formula; space group; case; functional; remark; result
SnGeSe2; Pmc21; -; r²SCAN+rVV10 and r²SCAN; -; "max. thickness-shear k² 1.1 %; largest thin-film piezoelectric coefficient e31,f 0.24 C/m²; largest piezoelectric energy harvesting (PEH) figure of merit 0.22 GPa"
La2GeI2; #164; p-type carriers; r²SCAN + spin-orbit coupling; The undoped crystal's own electrons and holes change the coefficient by 10 μV/K or more up to 10¹⁹ per cm³ at 600 K and up to 10²⁰ at 900 K, and the second set's often at heavier doping and lower temperature too. Those values, of which some even have their sign reversed, hang on the gap, and on giving electrons and holes the same relaxation time. r2SCAN usually makes a gap too narrow. HSE06 gives these bands a gap of 0.55 eV; "absolute Seebeck coefficient S(T = 600 K) at doping level N = 1e+18 cm⁻³ -169 μV/K; absolute Seebeck coefficient S(T = 600 K) at doping level N = 1e+19 cm⁻³ 428 μV/K; absolute Seebeck coefficient S(T = 600 K) at doping level N = 1e+20 cm⁻³ 369 μV/K; absolute Seebeck coefficient S(T = 600 K) at doping level N = 1e+21 cm⁻³ 175 μV/K"